When Fe4OF7 (P2_1, no. 4) is calculated with r2SCAN+U shifted to the HSE06 gap, the theoretical onset above band gap is 0.49 eV, the onset of direct absorption at 10 per μm is 3.05 eV, the direct absorption at 589 nm is 0.019 per μm and the efficiency of an ideal solar cell 0.5 μm thick by direct absorption is 5.1 %. We ran r²SCAN on the (110) facet of ordered Ba0.5Sr0.5Te (P4/mmm, no. 123) (17.0 Å slab) and found that its surface ionization energy is 4.53 eV. We ran r2SCAN+rVV10 on the (0001) facet of Sn2CdAs2 (R-3m, no. 166) (outermost layer Sn, subsurface As) and found that its outer atoms move out from slab middle (Sn) is 0.05 Å. We ran r2SCAN+rVV10 on Cu(001) on BaSO4(001) (baryte structure) and found that its spacing is 2.13 Å. When Dy substituting for Ca (Dy_Ca) in calcium pyrovanadate (Ca2V2O7) (C2/m, no. 12) is calculated with r2SCAN with HSE06 band edges (remark: further charges may be stable; 4f levels left out), the transition level above valence band (+1/0) is 3.72 eV and the transition level below conduction band (+1/0) is 1.05 eV. When VNi2Ir2 (C2/m) is calculated with r²SCAN, the unscreened plasma energy of free electrons is 4.35 eV, the least unscreened plasma energy over polarisations is 4.09 eV, the plasmonic quality −ε1/ε2 at 633 nm is 0.03, the sunlight absorbed by an opaque piece is 31 %, the daylight through a 10 nm film is 9 % and the width of hyperbolic range is 0.00 eV. When Mn4VTa3 (P4/mmm, no. 123) is calculated with r²SCAN, the site moments (V) is -1.88 μB. We ran r²SCAN on Sc3NiAl5 (P-62m) and found that its formation energy is -0.59 eV per atom. We ran PBEsol on ordered Mg0.75Zn0.25O (P4/mmm, no. 123) (uniaxially strained by -4.5% along [100]) and found that its volume is 9.2 Å³ per atom. We ran r2SCAN+U+rVV10 on SnZrNiO6 (P2_12_12, no. 18) and found that its theoretical band gap is 1.67 eV. When InSnRbCl6 (P312, no. 149) is calculated with r²SCAN, the volume is 33.9 Å³ per atom. We ran r2SCAN+rVV10 on ordered Rb3As0.5P0.5 (P-6m2, no. 187) and found that its mean Bader charge (Rb) is 0.66 e, its mean Bader charge (As) is -1.98 e and its mean Bader charge (P) is -2.00 e.